Simulation summary

AM05+SOC run on Hf4Co7Ge6 (No. 229), vanadium substitutional on cobalt (6-fold site), with 14.3% vanadium (remark: doubtful: the average over energy may be far from the value at the Fermi level itself, and can even change the other way) finished: electronic density of states near the Fermi level (within about 0.4 eV) = 0.758 states/eV per atom
DFT (PBEsol) run on La8Cu2Ag (C2/m), on the lattice of La8Au2Ag finished: electronic density of states near the Fermi level (within about 0.4 eV) = 1.139 states/eV per atom
revTPSS run on Ti3Te2Se2 (No. 6), bromine substitutional on selenium (site 2 of 4), with 12.5% bromine finished: electronic density of states near the Fermi level (within about 0.4 eV) = 0.665 states/eV per atom
HSEsol run on NbMoC2 (No. 189) (remark: doubtful: the average over energy may be far from the value at the Fermi level itself, and can even change the other way) finished: electronic density of states near the Fermi level (within about 0.4 eV) = 0.475 states/eV per atom
r2SCAN meta-GGA run on NpAs2 (P4/nmm), neutral As vacancy (5-fold site), 24-atom cell finished: electronic density of states near the Fermi level (within about 0.4 eV) = 0.659 states/eV per atom, electron spin polarization in an energy window around E_F = 52.51 %, net spin magnetic moment per cell = 25.2 μ_B, max. atomic spin moment m_s = 3.301 μ_B
DFT (PBEsol) run on ordered Sr0.5Ca0.5La2InN (No. 139) finished: electronic density of states near the Fermi level (within about 0.4 eV) = 0.582 states/eV per atom, Voigt–Reuss–Hill shear modulus = 41.37 GPa, Young's modulus E in the Hill approximation = 102.1 GPa, maximum phonon frequency at Γ (simulation cell) = 361.8 cm^-1, Poisson's ratio (Hill) = 0.234, longitudinal wave velocity of the polycrystalline aggregate = 4.437 km s⁻¹
r2SCAN meta-GGA run on NbSn2 (No. 70), lattice fixed to that of WSn2 finished: electronic density of states near the Fermi level (within about 0.4 eV) = 0.471 states/eV per atom, Voigt–Reuss–Hill shear modulus = 61.79 GPa, Young's modulus E in the Hill approximation = 162.3 GPa, Poisson's ratio (Hill) = 0.314, longitudinal wave velocity of the polycrystalline aggregate = 5.099 km s⁻¹, transverse wave speed c_T in a polycrystalline solid = 2.657 km s⁻¹
r2SCAN+SOC run on Zr2AuAg (No. 123) finished: electronic density of states near the Fermi level (within about 0.4 eV) = 1.022 states/eV per atom